Calculations on orthorhombic NbCoB<sub>2</sub> in Pnma with r2SCAN yield a stiffness matrix element C<sub>11</sub> of 502 GPa, a stiffness matrix element C<sub>12</sub> of 176 GPa, a stiffness matrix element C<sub>13</sub> of 121 GPa, a stiffness matrix element C<sub>22</sub> of 502 GPa, a stiffness matrix element C<sub>23</sub> of 177 GPa and a stiffness matrix element C<sub>33</sub> of 540 GPa.
With r2SCAN, we obtain for trigonal Hf<sub>3</sub>NbAl<sub>2</sub>C<sub>2</sub> in P3m1 a stiffness matrix element C<sub>11</sub> of 312 GPa, a stiffness matrix element C<sub>12</sub> of 68.5 GPa, a stiffness matrix element C<sub>13</sub> of 88.6 GPa, a stiffness matrix element C<sub>33</sub> of 275 GPa, a stiffness matrix element C<sub>44</sub> of 122 GPa and a stiffness matrix element C<sub>14</sub> of -1.1 GPa.
Calculations on monoclinic LaY<sub>3</sub>Co in C2/m with r2SCAN yield a stiffness matrix element C<sub>44</sub> of 20.4 GPa, a stiffness matrix element C<sub>55</sub> of 22.2 GPa, a stiffness matrix element C<sub>66</sub> of 24.5 GPa, a stiffness matrix element C<sub>15</sub> of 1.5 GPa, a stiffness matrix element C<sub>25</sub> of 4.0 GPa and a stiffness matrix element C<sub>35</sub> of 2.0 GPa.
Calculations on tetragonal Sc<sub>4</sub>Mg<sub>3</sub>Au in P4/mmm with r2SCAN yield a stiffness matrix element C<sub>11</sub> of 92.9 GPa, a stiffness matrix element C<sub>12</sub> of 52.2 GPa, a stiffness matrix element C<sub>13</sub> of 50.8 GPa, a stiffness matrix element C<sub>33</sub> of 69.4 GPa, a stiffness matrix element C<sub>44</sub> of 54.5 GPa and a stiffness matrix element C<sub>66</sub> of 56.4 GPa.